Calculated properties

Calculations on AlB2-type YB2 [P6/mmm] with DFT-PBEsol (remark: without LO-TO splitting) yield a highest zone-center phonon frequency of 626 cm-1.

Calculations on Fe₃Pt₂Cu [Cmmm, no. 65] with r²SCAN+rVV10, from the Fermi surface yield a mean plasma frequency of 5.66 eV.

With r²SCAN+U, we obtain for MgFe2F7 [P1] a formation energy of -2.94 eV/atom.

Calculations on Mg₄H₃F₅ [Imm2, no. 44] with DFT-PBEsol yield a longitudinal speed of sound in a polycrystal of 7.284 km/s, a transverse speed of sound in a polycrystal of 4.102 km/s and an elastic Debye temperature of 617.5 K.

Calculations on Y₃NiSi₃ [Imm2, no. 44] with DFT-r2SCAN yield a formation energy of -0.84 eV/atom.

Calculations on a neutral Au-site vacancy (V_Au) in Na₂Au [I4/mcm, no. 140] (24-atom cell) with DFT-PBEsol yield a density of states within about 0.4 eV of the Fermi level of 0.297 states/eV per atom.

With DFT-r2SCAN, we obtain for CaRhGeH [P4/nmm, no. 129] a phonon-limited resistivity at 300 K along the best direction in r2SCAN of 16.89 μΩ cm, a ratio of the highest to the lowest resistivity by direction in r2SCAN of 2.38, a phonon-limited resistivity at 77 K by Ziman's formula in r2SCAN of 3.16 μΩ cm, a rise of the phonon-limited resistivity with temperature at 300 K in r2SCAN of 0.38 % per K, a Drude lifetime of the electrons at 300 K of 23.1 fs and a plasma energy in r2SCAN of 3.18 eV.

Calculations on cubic strontium difluoride [Fm-3m, no. 225] (at 3 GPa) with DFT (LDA) yield a lowest optical phonon at the zone centre (negative if imaginary) of 258.2 cm⁻¹.

With DFT-PBEsol, we obtain for rock salt zirconium(III) nitride [Fm-3m, no. 225] a logarithmic mean energy of the phonons that couple of 32.3 meV, a London penetration depth without defects of 29 nm, a coherence length without defects of 100 nm, a spread of the superconducting gap over the Fermi surface of 43 % and a product of λ and the phonons' mean square energy of 1152 meV².

With PET-OMAD-S (machine-learned potential), we obtain for Sn₂CuIn [P-6m2, no. 187] a formation energy of 0.09 eV/atom.

Calculations on CeHgAsN [P4/nmm, no. 129] with DFT-r2SCAN yield a density of 9.07 g/cm³ and a cohesive energy of 3.90 eV/atom.

With DFT-r2SCAN, we obtain for thortveitite-type Cd2As2O7 [C2/m] a mean mass of the heavier carrier of 1.67 mₑ and a ratio of the heavier carrier's mean mass to the lighter one's of 5.36.

With DFT-r2SCAN, we obtain for Tl₃NbO₄ [I-43m, no. 217] a formation energy of -1.61 eV/atom.

With r²SCAN+rVV10, we obtain for α-NaFeO2-type SrHfN₂ [R-3m, no. 166] a density of 8.63 g/cm³, an energy above competing phases of -122 meV/atom and a cohesive energy of 6.23 eV/atom.

Calculations on Ta₂HgAs [P4/nmm, no. 129] with r²SCAN+rVV10 yield a density of 13.56 g/cm³, an energy above competing phases of 82 meV/atom, a cohesive energy of 5.41 eV/atom and a states at Fermi level of 0.29 per eV per atom.

Calculations on calcite calcium carbonate (-1.5% uniaxial strain along [0001]) with PET-OMAD-S (machine-learned potential) yield a mean lattice thermal conductivity at 300 K of 3.103 W/(m K), a lattice thermal conductivity across the c axis at 300 K of 3.007 W/(m K), a lattice thermal conductivity along the c axis at 300 K of 3.295 W/(m K) and a mean lattice thermal conductivity at 300 K with a single isotope of each element of 3.116 W/(m K). In experiments on unstrained CaCO3 (R-3c), the thermal conductivity is 5.52 W/(m K) (along c, 273 K). In experiments on unstrained CaCO3 (calcite, R-3c), the thermal conductivity is 3.6 W/(m K) (298 K, average of literature measurements, mostly 20-35 C) and the thermal conductivity is 4.5 W/(m K) (in the basal plane, 300 K).

Calculations on Ba₃Sr₂CaO₆ [Pmm2, no. 25] with DD-r²SCANH with spin-orbit coupling yield a theoretical band gap of 4.46 eV.

Calculations on Ba3Sn4F2 [I4/mmm] with r²SCAN+rVV10 yield a density of 5.40 g/cm³, an energy above competing phases of 239 meV/atom, a cohesive energy of 4.13 eV/atom and a states at Fermi level of 0.49 per eV per atom.

With PET-OMAD-S (machine-learned potential), we obtain for Heusler ScCu₂Al (remark: without LO-TO splitting) a highest zone-center phonon frequency of 281 cm-1.

With DFT-r2SCAN, we obtain for ScB2C2 [P4/mbm] a volume of 9.1 Å³/atom.

Calculations on Li₄MgZnO₄ [P-3m1, no. 164] with DFT-r2SCAN yield a net magnetic moment of 0.00 μB/atom.

Calculations on FePdP [Pnma, no. 62] (j: 0.41, double counting: fixed, kelvin: 600) with PBEsol+DMFT at 600 K with J = 0.41 eV and a fixed double counting yield a magnetic ions' share of the states at the poorer edge of the gap by DMFT, taken as 0 if there is no gap or a wide band sets it of 0.0 %.

Calculations on Al₂AsSb [P-4m2, no. 115] (+1% biaxial strain in the (001) plane) with PBEsol+SOC yield a volume of 26.3 Å³/atom.

Calculations on In₃W [Fm-3m, no. 225] with PW91 yield a density of states within about 0.4 eV of the Fermi level of 1.105 states/eV per atom.

Calculations on MgCd₅O₆ [Cm, no. 8] with HSE06@PBE yield a theoretical band gap of 1.35 eV.

Calculations on the BaOs₂B₂ (0 0 1) surface [I4/mmm, no. 139] (another cut) with DFT-r2SCAN yield a surface energy of 1.14 J/m2.

With DFT-r2SCAN, we obtain for ScHfSb [P4/nmm, no. 129] a formation energy of -0.76 eV/atom.

With DFT-r2SCAN, we obtain for Ca₂RhAu [Fm-3m, no. 225] a volume of 21.4 Å³/atom.

Calculations on K₃CuAu₂As₂ [C2/m, no. 12] with an optimally tuned hybrid (PBE-based) yield a tuned share of exact exchange at short range of 24.5 % and a spread of the Wannier function that it's tuned on of 3.56 Å².

Calculations on Cs₃AgNiO₃ [I4mm, no. 107] with DFT-r2SCAN yield a density of 4.82 g/cm³ and a cohesive energy of 3.33 eV/atom.

Calculations on Al₅PAs₄ [Imm2, no. 44] with PET-OMat-S (machine-learned potential) yield a volume of 23.0 Å³/atom.

Calculations on BiRuBr [P6₃/m, no. 176] with DFT-PBE yield a net magnetic moment of 0.12 μB/atom.